Calculated properties

With PET-OMat, harmonic, on a structure that the potential relaxed and DFT didn't, we obtain for CuHg3AlO5 (space group P21, No. 4) a lowest optical phonon at Γ (negative if imaginary) by a learned potential of 10 cm⁻¹, a highest phonon at Γ without the LO shift by a learned potential of 740 cm⁻¹, a lowest phonon among the waves that double the cell (negative if imaginary) by a learned potential of 6 cm⁻¹, a most imaginary phonon (negative, or 0 if there is none) by a learned potential of 0 cm⁻¹, a top of the phonon spectrum by a learned potential of 752 cm⁻¹ and a mean phonon frequency by a learned potential of 296 cm⁻¹.
With r2SCAN with HSE06 band edges, we obtain for an Al_Zn center in BaZnAsF (space group P4/nmm, No. 129) (at the defect's most favorable μ limit) (remark: further charges may be stable) a formation energy with Fermi level in mid gap of -0.27 eV.
Calculations on BaAuScS3 (space group P21/m, No. 11) with r²SCAN yield a quadrupole coupling size (Sc) of 9.80 MHz and a highest NQR line (Sc) of 1.96 MHz.
Calculations on positive charge carriers (holes) in kyanite (Al2SiO5) (space group P-1, No. 2) with r2SCAN+SOC yield a Seebeck coefficient at 900 K (doping 1e+18 per cm³) of 792 μV/K, a Seebeck coefficient at 900 K (doping 1e+19 per cm³) of 593 μV/K, a Seebeck coefficient at 900 K (doping 1e+20 per cm³) of 395 μV/K and a Seebeck coefficient at 900 K (doping 1e+21 per cm³) of 199 μV/K.
Calculations on Li5Ni2O2F5 (space group I4/mmm) with r2SCAN+U (remark: without scattering by spins) yield a lattice thermal conductivity along a at 300 K by the Boltzmann equation in r2SCAN+U of 8.03 W/(m K), a lattice thermal conductivity along b at 300 K by the Boltzmann equation in r2SCAN+U of 8.03 W/(m K), a lattice thermal conductivity along c at 300 K by the Boltzmann equation in r2SCAN+U of 6.02 W/(m K), a lattice thermal conductivity in its best direction at 300 K by the Boltzmann equation in r2SCAN+U of 8.03 W/(m K) and a mean lattice thermal conductivity with one isotope of each element at 300 K by the Boltzmann equation in r2SCAN+U of 7.45 W/(m K).
With DD-RSH-CAM, we obtain for a Tl_Pb center in tetragonal lead titanate a transition level above valence band (+1/-1) of 1.02 eV and a transition level below conduction band (+1/-1) of 2.83 eV.
Calculations on Li4CuTeO6 (space group C2) with r2SCAN+U yield a volume of 9.3 Å³ per atom.
With r²SCAN, we obtain for a Ca_Ti center in amorphous Ti33.33O66.67 (mean of the sampled sites, Fermi energy at the valence band edge, μ_Ca from fcc Ca, μ_Ti from ω-Ti) (remark: the same calculation in HSE06 failed its lab check; a learned potential made the glass) a formation energy (charge 0) of 3.58 eV, a formation energy (charge -1) of 4.97 eV and a formation energy (charge -2) of 5.48 eV.